DFT results

We ran DFT-HSE06 on YBi<sub>2</sub>O<sub>4</sub>Cl in P4/mmm and found that its calculated least direct gap is 2.66 eV.
We ran PBE0 on ScN in P63mc (on the lattice of GaN) and found that its calculated smallest direct gap is 5.106 eV. As measured, unstrained ScN (rock-salt, Fm-3m) has a smallest direct gap of 2.1 eV.
When La2SCl2 in P-3m1 is calculated with DFT-PBE, the density is 4.12 g/cm³, the energy above competing phases is -38 meV/atom, the cohesive energy is 5.10 eV/atom and the states at Fermi level is 0.39 per eV per atom.
We ran r2SCAN+rVV10 on CoMnS<sub>2</sub> in Pna2<sub>1</sub> and found that its density is 3.83 g/cm³, its energy above competing phases is 19 meV/atom and its cohesive energy is 4.43 eV/atom.
We ran DFT-HSE06 on Cs4Ge3Br12 in R-3m and found that its calculated least direct gap is 1.06 eV.
When Y3Ga2N5 in C2/m (on the lattice of Sc3Ga2N5) is calculated with DFT-PBEsol, the calculated band gap is 0.70 eV.
When ZnCd2Sb2P4 in P-42m is calculated with SevenNet-0 (machine-learned potential) (remark: doubtful: the cell and its end members may not have kept one structure), the energy of mixing from Zn3Sb2P4 and Cd3Sb2P4 in the P-43m structure is -9.859 meV/atom.
We ran r2SCAN+U on Ni<sub>7</sub>O<sub>8</sub> in C2/m and found that its net magnetic moment is 0.27 μB per atom.